Calculated properties

At the r2SCAN level, TaVCrRu [P4mm, tetragonal] shows a V/N of 14.0 Å^3/atom.

At the r2SCAN level, C14 Laves phase SmRe$_{2}$ shows a volume-specific absorption cross-section σ$_{abs}$/V of a small sphere in H₂O (400–700 nm) of 12 μm²/μm³ and a volume-specific absorption cross-section σ$_{abs}$/V of a small sphere in H₂O (700–1350 nm) of 3.2 μm²/μm³.

At the r2SCAN level, Mn2CrVSe6 [R3] shows a manganese 3d occupation number per atom of 5.3, a manganese 3d band centre (filled states only, Fermi level at zero) of -3.59 eV, a chromium 3d occupation number per atom of 4.7, a chromium 3d band centre (filled states only, Fermi level at zero) of -2.43 eV, a vanadium 3d occupation number per atom of 3.7 and a vanadium 3d band centre (filled states only, Fermi level at zero) of -1.66 eV.

At the r2SCAN + SOC level, valence-band holes in Tb$_{2}$O$_{2}$S (terbium oxysulfide) [P$\bar{3}$m1, trigonal] shows a S (300 K, doping 1e+18 cm⁻³) of 562 uV/K, a S (300 K, doping 1e+19 cm⁻³) of 366 uV/K, a S (300 K, doping 1e+20 cm⁻³) of 190 uV/K and a S (300 K, doping 1e+21 cm⁻³) of 67 uV/K.

According to r2SCAN + SOC, KNaLiBr$_{3}$ [P2$_{1}$/m, monoclinic] has a r2SCAN E$_{g}$ w/ SOC of 4.94 eV.

According to HSE06, Ba$_{3}$Mo$_{2}$O$_{9}$ [C2/c, monoclinic] has a formation energy of -2.56 eV/atom.

According to r2SCAN+rVV10, Ba$_{12}$Ga$_{3}$O$_{4}$(1 1 1) [Im$\bar{3}$, cubic] has a surface energy σ of 0.56 J m-2.

At the r2SCAN+U+rVV10 level, CsW$_{3}$Cl$_{9}$ [P$\bar{3}$, trigonal] shows a T$_{CW}$ of -6410 K.

At the r2SCAN level, Ca4PtCu3 [Pmm2] shows an unscreened intraband plasma energy of 4.07 eV, a lowest principal unscreened plasma frequency of 2.83 eV, a lowest-energy plasmon of 7.34 eV, a −ε′/ε″ (633 nm) of 0.43, a solar absorptance of an opaque sample of 40 % and a T$_{lum}$ (film thickness 10 nm) of 39 %.

At the r2SCAN level, Ca$_{6}$MoO$_{8}$ [Fm$\bar{3}$m, cubic] (remark: the magnetic order is undecided) shows a maximum local magnetic moment of 1.06 μ_B and a saturation magnetization of 0.00 T.

At the PBEsol level, germanium incorporated on the selenium sublattice in Ag$_{3}$NO$_{3}$Se [R3c, rhombohedral] (substitution level 1/4) shows a computed largest gap near E$_{F}$ of 0.563 eV and a computed gap between the highest occupied and lowest unoccupied levels of 0.000 eV.

According to r2SCAN, PtBiAs [P2$_{1}$3, cubic] has an unscreened intraband plasma energy of 2.13 eV, a lowest-energy plasmon of 17.61 eV, a solar absorptance of an opaque sample of 42 %, a T$_{lum}$ (film thickness 10 nm) of 14 % and a mean interband ε″ (800–2500 nm) of 34.

At the r2SCAN level, Zr$_{3}$NiCu$_{2}$ [Cmmm, orthorhombic] shows a formation energy of -0.18 eV/atom.

According to HSE06 + SOC, electrons as charge carriers in SrAg$_{2}$SnSe$_{2}$S$_{2}$ [C2, monoclinic] has a peak τ-scaled power factor σS²/τ at 900 K under the constraint abs(S) ≥ 100 μV K⁻¹ of 11 ×10¹⁰ W/(m K² s).

According to PBEsol, Co$_{6}$TiSi$_{4}$ [P$\bar{6}$m2, hexagonal] (under 8 GPa) has a computed energy band gap of 0.00 eV.

According to HSE06, La3Tl3S3Te2Se [Cm] has a crystallographic density D$_{x}$ of 6.114 g/cm3, an average nearest-neighbor distance of 3.050 Å, a cell length a of 7.658 Å, a b lattice parameter of 13.27 Å, a c-axis lattice parameter of 8.219 Å and a conventional unit-cell parameter β of 108.2 deg.